Computed values

Ba2ZnPN (P21/m) by r2SCAN+rVV10 => percent change of axes for 1 percent of volume (a) 0.37, percent change of axes for 1 percent of volume (b) 0.26, percent change of axes for 1 percent of volume (c) 0.42
tetragonal LaVO₄ (I4₁/a) by r2SCAN => electron Frohlich coupling 4.40, electron polaron binding 266 meV, electron polaron mass 8.3 m_e, hole Frohlich coupling 5.44, hole polaron binding 335 meV, mean longitudinal polar phonon 57 meV
orthorhombic Hf₄MnN₂ (Cmcm) by r2SCAN => field gradient Vzz (Mn) 2.92 ×10²¹ V/m², field gradient's asymmetry (Mn) 0.63, quadrupole coupling size (Mn) 23.3 MHz, highest NQR line (Mn) 6.55 MHz, field gradient Vzz (N) 0.67 ×10²¹ V/m², field gradient's asymmetry (N) 0.82
monoclinic La₂Rh₂Au₃ (C2/m) by r2SCAN => volume 21.2 Å³/atom
tetragonal Pb₄ZnSeTe₄ (I4/mmm) by r2SCAN => density 7.502 g/cm³, mean distance to the nearest neighbour 2.873 Å, lattice constant a 4.594 Å, lattice constant c 31.11 Å, mean distance from the Zn site to its 6 nearest neighbours 3.045 Å
YScO2Se (P21/m), O on Se's site by r2SCAN with HSE06 band edges => zero phonon line (hole capture at charge -1) 2.83 eV, relaxation energy (hole capture at charge -1) 0.65 eV, mean phonon energy (hole capture at charge -1) 45 meV, lower bound on the Huang Rhys factor (hole capture at charge -1) 14.4, classical barrier to nonradiative capture (hole capture at charge -1) 1.85 eV, emission peak if radiative (hole capture at charge -1) 2.19 eV
tetragonal MgV₄Co₅ (P4/mmm) by PBEsol => reflectance at 589 nm 59.93 %
monoclinic TlInTi₂O₇ (C2) by PBEsol => static permittivity 16.0
hexagonal Y₃AgAl₃Ge₂ (P6̄2m) by r2SCAN => shear modulus 48.7 GPa, Young's modulus 123 GPa, Poisson ratio 0.26, density 5.44 g/cm³, hydrostatic bulk modulus 86.4 GPa, universal anisotropy index 0.76
NiGa deposited on 4H-SiC(0001̄) by r2SCAN => interface energy 1.75 J/m²
Zr4Bi3 (I-43d) by r2SCAN => absorption of a small sphere in water (400 to 700 nm) 15 μm²/μm³, absorption of a small sphere in water (700 to 1350 nm) 6.6 μm²/μm³
trigonal CaAlSiH (P3m1), absolute temperature 300 K by r2SCAN => median free path (heat carriers) 23 nm, median speed (heat carriers) 3.2 km/s, median lifetime (heat carriers) 6.6 ps
hexagonal NH₄Ti(C₂O₄)₂·2H₂O (P6₄22) by r2SCAN+U+rVV10 shifted to the HSE06 gap => onset of direct absorption at 1 per μm 2.87 eV, calculated onset above band gap 0.04 eV, onset of direct absorption at 10 per μm 2.88 eV, direct absorption at 589 nm 0.00 per μm, efficiency of an ideal solar cell 0.5 μm thick by direct absorption 5.7 %
Pd(111)/rhombohedral perovskite-type LaAlO₃(112̄0) by r2SCAN+rVV10 (remark: this method failed a lab check: a work of adhesion's change between two substrates) => work of separation 1.37 J/m², work of adhesion (at most twice the metal's surface energy) 1.37 J/m², contact angle 106 degrees
ErAuCu4 (F-43m), +1.2% biaxial strain in the (001) plane by PBEsol => calculated band gap 0.00 eV
monoclinic MgZn₂TeO₆ (C2/c) by r2SCAN => bulk over shear modulus 2.76, longitudinal sound speed 5.38 km/s, transverse sound speed 2.66 km/s, mean sound speed 2.99 km/s, Debye temperature 383 K, minimum lattice thermal conductivity 1.1 W/(m K)
rhombohedral BaMnF₆ (R3̄) by r2SCAN+U => volume 14.7 Å³/atom
monoclinic Pb₆Sb₂AsI₃ (C2/m) by r2SCAN+rVV10 => states at the Fermi level per eV per atom of its element (Pb 6s) 0.00, states at the Fermi level per eV per atom of its element (Pb 6p) 0.009, states at the Fermi level per eV per atom of its element (Sb 5s) 0.004, states at the Fermi level per eV per atom of its element (Sb 5p) 0.002, states at the Fermi level per eV per atom of its element (As 4s) 0.005, states at the Fermi level per eV per atom of its element (As 4p) 0.002
orthorhombic CuGeO3 (Pmma) by r2SCAN+rVV10 => bulk modulus 64 GPa; vs lab value: bulk modulus = 40 GPa
alpha-Zr₂N₂S, p-type conduction by HSE06 + spin-orbit coupling => Seebeck coefficient at 900 K (doping 1e+18 per cm³) 556 μV/K, Seebeck coefficient at 900 K (doping 1e+19 per cm³) 360 μV/K, Seebeck coefficient at 900 K (doping 1e+20 per cm³) 182 μV/K, Seebeck coefficient at 900 K (doping 1e+21 per cm³) 76 μV/K
orthorhombic SrPd₅Ge₂ (Immm) by r2SCAN => volume 17.9 Å³/atom
trigonal TiS₂ (P3̄m1) by HSE06+D3 => net moment 0.00 μB/atom
double perovskite NaSm₂IrO₆ by r2SCAN => electrons per atom (filled shells, Sm 5d) 1.2, band centre from the valence band top (filled shells, Sm 5d) -3.92 eV, electrons per atom (filled shells, Ir 5d) 6.3, band centre from the valence band top (filled shells, Ir 5d) -4.53 eV, electrons per atom (filled shells, O 2p) 4.9, band centre from the valence band top (filled shells, O 2p) -3.44 eV
tetragonal Co₂Al₃ (I4/mmm) by r2SCAN => net moment 0.23 μB/atom